With HSE06, we obtain for antiperovskite Ho₃AlC a undoped conductivity over relaxation time (300 K) of 18 ×10¹⁸ per Ω m s, a undoped conductivity over relaxation time (600 K) of 21 ×10¹⁸ per Ω m s and a undoped conductivity over relaxation time (900 K) of 25 ×10¹⁸ per Ω m s.

Calculations on YAuTe₂ (#38) with HSE06 with spin–orbit coupling yield a undoped conductivity over relaxation time (a, 300 K) of 740 ×10¹⁸ per Ω m s, a undoped conductivity over relaxation time (a, 600 K) of 740 ×10¹⁸ per Ω m s, a undoped conductivity over relaxation time (a, 900 K) of 740 ×10¹⁸ per Ω m s, a undoped conductivity over relaxation time (b, 300 K) of 770 ×10¹⁸ per Ω m s, a undoped conductivity over relaxation time (b, 600 K) of 770 ×10¹⁸ per Ω m s and a undoped conductivity over relaxation time (b, 900 K) of 760 ×10¹⁸ per Ω m s.

Calculations on SrIn (Fdd2) with HSE06 with spin–orbit coupling yield a undoped conductivity over relaxation time (300 K) of 17 ×10¹⁸ per Ω m s, a undoped conductivity over relaxation time (600 K) of 23 ×10¹⁸ per Ω m s and a undoped conductivity over relaxation time (900 K) of 31 ×10¹⁸ per Ω m s.

Calculations on AgCu2PSe4 (I-42m) with HSE06 with spin–orbit coupling yield a undoped conductivity over relaxation time (a, 600 K) of 2.1e-05 ×10¹⁸ per Ω m s, a undoped conductivity over relaxation time (a, 900 K) of 0.0026 ×10¹⁸ per Ω m s, a undoped conductivity over relaxation time (c, 600 K) of 2.4e-05 ×10¹⁸ per Ω m s and a undoped conductivity over relaxation time (c, 900 K) of 0.0025 ×10¹⁸ per Ω m s.

With r2SCAN with spin–orbit coupling, we obtain for CuAu-type InGaP₂ a undoped conductivity over relaxation time (a, 900 K) of 0.0014 ×10¹⁸ per Ω m s and a undoped conductivity over relaxation time (c, 900 K) of 0.0012 ×10¹⁸ per Ω m s.

Calculations on Ta4Ir5Sb5 (I-4) with HSE06 with spin–orbit coupling yield a undoped conductivity over relaxation time (900 K) of 0.00097 ×10¹⁸ per Ω m s.

Calculations on ZrSnTe₄ (#36) with r2SCAN with spin–orbit coupling (remark: The undoped crystal's own electrons and holes change the coefficient by 10 μV/K or more up to 10¹⁹ per cm³ at 600 K and up to 10²⁰ at 900 K, and the second set's often at heavier doping and lower temperature too. Those values hang on the gap, and on giving electrons and holes the same relaxation time. r2SCAN usually makes a gap too narrow. HSE06 gives these bands a gap of 0.50 eV) yield a undoped conductivity over relaxation time (300 K) of 0.0077 ×10¹⁸ per Ω m s, a undoped conductivity over relaxation time (600 K) of 0.29 ×10¹⁸ per Ω m s and a undoped conductivity over relaxation time (900 K) of 1.2 ×10¹⁸ per Ω m s.

Calculations on FeGeS (#14) with r2SCAN with spin–orbit coupling (remark: The undoped crystal's own electrons and holes change the coefficient by 10 μV/K or more up to 10¹⁹ per cm³ at 600 K and up to 10²⁰ at 900 K, and the second set's often at heavier doping and lower temperature too. Those values, of which some even have their sign reversed, hang on the gap, and on giving electrons and holes the same relaxation time. r2SCAN usually makes a gap too narrow) yield a undoped conductivity over relaxation time (third, 300 K) of 0.00018 ×10¹⁸ per Ω m s, a undoped conductivity over relaxation time (third, 600 K) of 0.082 ×10¹⁸ per Ω m s and a undoped conductivity over relaxation time (third, 900 K) of 0.75 ×10¹⁸ per Ω m s.

With HSE06 with spin–orbit coupling, we obtain for Na₂AuSb (#63) a undoped conductivity over relaxation time (c, 300 K) of 9.7e-05 ×10¹⁸ per Ω m s, a undoped conductivity over relaxation time (c, 600 K) of 0.073 ×10¹⁸ per Ω m s and a undoped conductivity over relaxation time (c, 900 K) of 0.89 ×10¹⁸ per Ω m s.

Calculations on Ca2Pd2Ge (Fdd2) with r2SCAN with spin–orbit coupling (remark: The undoped crystal's own electrons and holes change the coefficient by 10 μV/K or more up to 10²⁰ per cm³ at 300 K, up to 10²¹ at 600 K and up to 10²¹ at 900 K, and the second set's often at heavier doping and lower temperature too. Those values, of which some even have their sign reversed, hang on the overlap, and on giving electrons and holes the same relaxation time. HSE06 gives these bands no gap) yield a undoped conductivity over relaxation time (300 K) of 67 ×10¹⁸ per Ω m s, a undoped conductivity over relaxation time (600 K) of 74 ×10¹⁸ per Ω m s and a undoped conductivity over relaxation time (900 K) of 83 ×10¹⁸ per Ω m s.

With HSE06 with spin–orbit coupling, we obtain for Ag₂CdSiSe₄ (#121) a undoped conductivity over relaxation time (a, 900 K) of 0.0015 ×10¹⁸ per Ω m s and a undoped conductivity over relaxation time (c, 900 K) of 0.0012 ×10¹⁸ per Ω m s.

With r2SCAN with spin–orbit coupling, we obtain for WC-type niobium mononitride (remark: The undoped crystal's own electrons and holes change the coefficient by 10 μV/K or more up to 10²⁰ per cm³ at 300 K, up to 10²¹ at 600 K and up to 10²¹ at 900 K, and the second set's often at heavier doping and lower temperature too. Those values hang on the overlap, and on giving electrons and holes the same relaxation time. r2SCAN can close a real gap. HSE06 gives these bands no gap) a undoped conductivity over relaxation time (a, 300 K) of 36 ×10¹⁸ per Ω m s, a undoped conductivity over relaxation time (a, 600 K) of 40 ×10¹⁸ per Ω m s, a undoped conductivity over relaxation time (a, 900 K) of 46 ×10¹⁸ per Ω m s, a undoped conductivity over relaxation time (c, 300 K) of 24 ×10¹⁸ per Ω m s, a undoped conductivity over relaxation time (c, 600 K) of 26 ×10¹⁸ per Ω m s and a undoped conductivity over relaxation time (c, 900 K) of 30 ×10¹⁸ per Ω m s.